We ran r²SCAN on LaY2Al2 (space group P4/mbm) and found that its incompressibility is 53 GPa.
We ran PBEsol on AuCoS$_2$ (space group P6$_3$/mmc) and found that its incompressibility is 126 GPa.
We ran PBEsol on SrEu4Ag5 (space group P4/mmm) (on the lattice of SrCa4Ag5) and found that its incompressibility is 51 GPa.
We ran r²SCAN on PtZn8 (space group I4/mmm) and found that its incompressibility is 114 GPa.
We ran r²SCAN on KLaI$_4$ (space group P2/c) and found that its incompressibility is 9 GPa.
We ran r²SCAN on CaLaYZn (space group I4/mmm) and found that its incompressibility is 32 GPa.
When Pt$_3$In$_2$Si (space group Cmcm) is calculated with r²SCAN, the incompressibility is 154 GPa.
When SC16 GaAs (space group Pa$\bar{3}$) is calculated with r²SCAN, the incompressibility is 68 GPa. When GaAs (phase not stated) is measured, the bulk modulus is 78.4 GPa (77.4 K).
We ran PET-OMat-S (machine-learned potential) on AgPN2 (space group I-42d) and found that its incompressibility is 174 GPa.
We ran r2SCAN+U on Y$_7$HfW$_7$SiO$_{32}$ (space group P1) and found that its incompressibility is 146 GPa.
We ran r²SCAN on Zr$_2$ZnN (space group Cmcm) and found that its incompressibility is 150 GPa.
We ran PBEsol on BaIn2Te3Se (space group C2) and found that its incompressibility is 25 GPa.